First-principles data

BeCN2 (space group #122) by r2SCANh => static relative permittivity 6
MgCoCm2O6 (space group P21/c) by r2SCAN+U => absolute value of eQV_zz/h at the cobalt nucleus 145 MHz, highest nuclear quadrupole resonance frequency of cobalt 30.9 MHz
AlIrY(101) slab (space group #62) by RPBE => N adsorption energy (RPBE) -0.94 eV
amorphous Si73C27 at 2.516 g/cm³ by r2SCAN with HSE06's shift (remark: a learned potential made the glass; this method failed a lab check: refractive index) => RI at 633 nm 3.835
Zn2AsAt (space group I-42d) by r2SCAN shifted to the HSE06 gap + spin-orbit coupling => refractive index extrapolated to infinite wavelength 2.84, ε_inf 8.07, real part of the complex refractive index at 589 nm 3.17, birefringence Δn at long wavelengths 0.044, birefringence (λ = 589 nm) 0.019, absorption threshold for vertical transitions at α = 1 μm⁻¹ 1.30 eV
Al2Ru3W (space group #123) by optB88-vdW => second-order elastic constant C33 346.4 GPa, second-order elastic constant C44 117.9 GPa, polycrystalline Poisson's ratio ν (Hill average) 0.309, longitudinal wave speed cL in a polycrystal 5.859 km/s, vt (polycrystal) 3.079 km/s, ΘD (elastic) 424.9 K
Rh2Mg5 (space group #166) by DFT-r2SCAN => absorptive part of the interband relative permittivity at 0.5 eV 28, absorptive part of the interband relative permittivity at 0.75 eV 53, absorptive part of the interband relative permittivity at 1 eV 30, absorptive part of the interband relative permittivity at 1.25 eV 27, absorptive part of the interband relative permittivity at 1.5 eV 22, absorptive part of the interband relative permittivity at 2 eV 14
MgAu14Cu (space group P4/mmm) by DFT (LDA) => density of states within about 0.4 eV of the Fermi energy 0.290 states/eV per atom
NbTaSn2S4 (space group #187) by DFT-r2SCAN => color coordinate L* 69, a* 7, CIELAB b* (+ yellow, − blue) 0.00, CIELAB chroma 7
Cd3Ag2Cl8 (space group #12) by r2SCAN+rVV10 => average Ag Bader charge 0.58 e, average Cd Bader charge 1.22 e, average Cl Bader charge -0.60 e
Co3RhRu3(11-20) slab (space group #160), 6.5 Å thick film by DFT-PBEsol => density of states within about 0.2 eV of the Fermi energy 1.351 states/eV per atom, spin polarization ratio near the Fermi energy -9.40 %, maximum local spin moment 1.735 μ_B
CuZn2TeO6 (space group P21/c) by DFT-r2SCAN => m*h,b 4.4 m₀, valence-band hole effective mass at an angle of 9° to a 5.4 m₀, m* of holes at 9° from the normal to (001) 22 m₀
Ir3RhTa4 (space group #47) by DFT-r2SCAN => bare plasma frequency ωpl 6.87 eV, Fermi velocity vF (rms) 6.50 ×10⁵ m/s, ρ0λ product 7.26 ×10⁻¹⁶ Ω m², minimum plasma frequency 6.58 eV, ħω_p (max) 7.27 eV, resistivity–mean free path product along the best axis 6.73 ×10⁻¹⁶ Ω m²
Ag4LiCl7 (space group #8) by DFT-r2SCAN => ρλ along the worst axis 771 ×10⁻¹⁶ Ω m², spin polarisation of the current -22 %
InPd5 (space group #65) by DFT-r2SCAN => optical absorption per unit volume of a small spherical particle in water between 400 and 700 nm 19 μm²/μm³, optical absorption per unit volume of a small spherical particle in water between 700 and 1350 nm 3.9 μm²/μm³
Na3PSe3S (space group #161) by DFT-HSE06 => calculated energy gap 2.3 eV
Pt2RhCo (space group #99) by DFT-r2SCAN => color coordinate L* 89, a* 0.00, CIELAB b* (+ yellow, − blue) 4, CIELAB chroma 4
WSi2(110)/Si(111) interface with Y substituted for W, incorporated dose: 1.95x10^14 at/cm2 by DFT-HSE06 (remark: the contact is strongly strained; a lone dopant may differ; an idealized interface; the same calculation in r2SCAN failed its lab check) => site energy when replacing tungsten in the second atomic layer of WSi2, with the main interface site taken as zero 0.00 eV, energy for W-site substitution in the WSi2 interior with respect to the main interfacial site 2.00 eV
6H-MoCr2Ba3O9, at a temperature of 600 K by r2SCAN+U => median free path ℓ of the phonons that carry heat 27 nm, median speed of heat-carrying phonons 3.1 km/s, median phonon lifetime (heat-carrying modes) 6.9 ps
Ru7B3(0001) (P63mc)/aluminum(111) (Fm-3m) by r2SCAN+rVV10 => work of separation W_sep 4.93 J/m^2, shortest nearest-neighbour distance across the interface 2.42 Å, Φ(Ru7B3) − Φ(Al) 0.579 eV
Ge8SiC (space group Imm2), -2.4% biaxial strain in the (001) plane by GFN1-xTB (tight binding) => density of states within about 0.2 eV of the Fermi energy 0.082 states/eV per atom, strain energy per atom 10.56 meV atom⁻¹, average in-plane normal stress (+ tensile, − compressive) -3.271 GPa
monoclinic potassium hexachlorostannate by r2SCAN+rVV10 => elastic constant C44 10.4 GPa, elastic constant C55 10.5 GPa, elastic constant C66 5.0 GPa, elastic constant C15 0.8 GPa, elastic constant C25 -0.1 GPa, elastic constant C35 -1.5 GPa
ordered W0.25Mo0.75 (space group #166) by DFT-r2SCAN => Tc (μ* = 0.10) 0.65 K, Tc (μ* = 0.16) 0.00 K
VAg2F8 (space group #12) by r2SCAN+rVV10 => elastic constant C11 98.7 GPa, elastic constant C12 23.7 GPa, elastic constant C13 60.6 GPa, elastic constant C22 77.6 GPa, elastic constant C23 11.0 GPa, elastic constant C33 135 GPa